DFT results

Crystal & Space group & Functional & Result \\
\hline
rhombohedral LiS₂Sn & R3̄m, #166 & r²SCAN & E_hull 97 meV per atom; E_coh per atom 3.50 eV/atom; total DOS at the Fermi energy 0.35 per eV per atom; γ_bare 3.32 mJ/(mol K²); crystallographic density D_x 4.05 g/cm^3; ΔE_f with SOC -0.809 eV/atom \\
triclinic BaO₁₄P₄Sc₂ & P1̄, #2 & r²SCAN & heat capacity C_v at 50 K 57 J/(mol K); heat capacity C_v at 100 K 141 J/(mol K); heat capacity C_v at 200 K 262 J/(mol K); heat capacity C_v at 298 K 338 J/(mol K); heat capacity C_v at 600 K 449 J/(mol K); heat capacity C_v at 1000 K 494 J/(mol K) \\
tetragonal AuRuTa & I4mm, #107 & PBEsol+DMFT & Sommerfeld coefficient 1.284 mJ/(mol K²) \\
Ca2Ag4Ga5 & Immm & r²SCAN & E_hull 106 meV per atom; E_coh per atom 2.96 eV/atom; total DOS at the Fermi energy 0.33 per eV per atom; γ_bare 8.6 mJ/(mol K²); crystallographic density D_x 6.48 g/cm^3 \\
SrNiGe2 & Cmcm & PBEsol+DMFT & Sommerfeld coefficient 5.324 mJ/(mol K²) \\
cubic ordered AlSb₀.₇₅As₀.₂₅ & P4̄3m, #215 & r²SCAN+rVV10, harmonic & phonon cutoff frequency from r2SCAN 360 cm⁻¹; r2SCAN vibrational entropy at 298 K 61.8 J/(mol K); wavenumber of the largest imaginary mode at the r²SCAN level (written as negative, 0 if absent) 0 cm⁻¹; 1D u_rms(Sb) at 0 K (r2SCAN) 0.0388 angstrom; average vibrational frequency of Sb (r2SCAN) 123 cm⁻¹; antimony mean force constant ⟨F⟩ calculated with r2SCAN 155 N/m \\
trigonal IrO₆ScSr & P312, #149 & r²SCAN & vibrational entropy at 50 K 18.9 J/(mol K); vibrational entropy at 100 K 56.7 J/(mol K); vibrational entropy at 200 K 132.3 J/(mol K); vibrational entropy at 298 K 195.3 J/(mol K); vibrational entropy at 600 K 331.2 J/(mol K); vibrational entropy at 1000 K 441.0 J/(mol K) \\
orthorhombic GaN₃Sc₂ & Immm, #71 & PET-OMAD-S (machine-learned potential) & softest optical mode frequency at q = 0 (negative if unstable) 117.9 cm⁻¹; average linear CTE at 300 K 11.82 ppm/°C; macroscopic Grüneisen parameter at 300 K 2.418; isobaric heat capacity at 300 K 118.98 J/(mol K); standard entropy at 298.15 K 107.70 J/(mol K) \\